DFT results

Lu2GeO5 (space group P21/c), at 600 K | r²SCAN | median free path (heat carriers): 18 nm | median speed (heat carriers): 2.6 km/s | median lifetime (heat carriers): 6.4 ps
Dy2CdS4 (space group Fd-3m), at 300 K | r2SCAN+rVV10 | median free path (heat carriers): 130 nm | median speed (heat carriers): 2.1 km/s | median lifetime (heat carriers): 73 ps
La3YS6 (space group R-3, rhombohedral), at a temperature of 300 K | r2SCAN+rVV10 | median free path (heat carriers): 74 nm | median speed (heat carriers): 2.1 km/s | median lifetime (heat carriers): 34 ps
NaAgF4 (space group I4/mcm), at 300 K | r²SCAN | median free path (heat carriers): 9.7 nm | median speed (heat carriers): 2.1 km/s | median lifetime (heat carriers): 4.4 ps
Sr3Al3N5 (space group P-1, triclinic), at a temperature of 300 K | r²SCAN | median free path (heat carriers): 95 nm | median speed (heat carriers): 3.5 km/s | median lifetime (heat carriers): 24 ps
CrMoSe4 (space group P-6m2, hexagonal), at a temperature of 600 K | r2SCAN+rVV10 | median free path (heat carriers): 46 nm | median speed (heat carriers): 2.7 km/s | median lifetime (heat carriers): 12 ps
CeOs4B4 (space group P42/n), at 300 K | r²SCAN | median free path (heat carriers): 71 nm | median speed (heat carriers): 2.4 km/s | median lifetime (heat carriers): 30 ps
Ca3As2P (space group P-62m), at 300 K | r2SCAN+rVV10 | median free path (heat carriers): 43 nm | median speed (heat carriers): 3.0 km/s | median lifetime (heat carriers): 14 ps
CuCd2GaSe4 (space group I-42m), at 300 K | r2SCAN+rVV10 | median free path (heat carriers): 100 nm | median speed (heat carriers): 1.9 km/s | median lifetime (heat carriers): 51 ps
Bi2FeCrO6 (space group R3), at 300 K | r2SCAN+U | median free path (heat carriers): 53 nm | median speed (heat carriers): 2.5 km/s | median lifetime (heat carriers): 18 ps
DyBi2O4Cl (space group P4/mmm, tetragonal), at a temperature of 300 K | r²SCAN | median free path (heat carriers): 28 nm | median speed (heat carriers): 2.1 km/s | median lifetime (heat carriers): 13 ps
MgCd4Te5 (space group R3m, rhombohedral), at a temperature of 300 K | r2SCAN+rVV10 | median free path (heat carriers): 130 nm | median speed (heat carriers): 1.6 km/s | median lifetime (heat carriers): 80 ps
sinhalite (MgAlBO4), at a temperature of 600 K | r²SCAN | median free path (heat carriers): 16 nm | median speed (heat carriers): 5.5 km/s | median lifetime (heat carriers): 2.6 ps
La6MnSn2S14 (space group P3, trigonal), at a temperature of 300 K | r²SCAN | median free path (heat carriers): 48 nm | median speed (heat carriers): 2.5 km/s | median lifetime (heat carriers): 14 ps
Gd2ZrO5 (space group Cmcm, orthorhombic), at a temperature of 600 K | r²SCAN | median free path (heat carriers): 26 nm | median speed (heat carriers): 2.9 km/s | median lifetime (heat carriers): 7.6 ps
PdSnS (space group P2_13, cubic), at a temperature of 300 K | r²SCAN | median free path (heat carriers): 150 nm | median speed (heat carriers): 2.3 km/s | median lifetime (heat carriers): 62 ps
Mn3V2O8 (manganese(II) orthovanadate) (space group Cmce, orthorhombic), at a temperature of 300 K | r2SCAN+U | median free path (heat carriers): 38 nm | median speed (heat carriers): 3.1 km/s | median lifetime (heat carriers): 11 ps
MgHgSe2 (space group Pmn2_1, orthorhombic), at a temperature of 300 K | r2SCAN+rVV10 | median free path (heat carriers): 8.4 nm | median speed (heat carriers): 1.6 km/s | median lifetime (heat carriers): 4.4 ps
scheelite holmium vanadate, at a temperature of 300 K | r²SCAN | median free path (heat carriers): 34 nm | median speed (heat carriers): 3.0 km/s | median lifetime (heat carriers): 9.5 ps
Mg3ZnO4 (space group R-3m, rhombohedral), at a temperature of 600 K | r²SCAN | median free path (heat carriers): 3.8 nm | median speed (heat carriers): 4.0 km/s | median lifetime (heat carriers): 0.96 ps
ScGaO3 (space group C2/c, monoclinic), at a temperature of 300 K | r²SCAN | median free path (heat carriers): 97 nm | median speed (heat carriers): 3.7 km/s | median lifetime (heat carriers): 23 ps
Ba2SrRuO6 (space group I4/m), at 300 K | r²SCAN | median free path (heat carriers): 2.0 nm | median speed (heat carriers): 2.1 km/s | median lifetime (heat carriers): 1.2 ps
Sr2Bi2O5 (space group P21/m), at 600 K | r²SCAN | median free path (heat carriers): 20 nm | median speed (heat carriers): 1.8 km/s | median lifetime (heat carriers): 10 ps
FeTi2O2(PO4)2 (space group P2_1/c, monoclinic), at a temperature of 300 K | r2SCAN+U | median free path (heat carriers): 15 nm | median speed (heat carriers): 3.4 km/s | median lifetime (heat carriers): 4.6 ps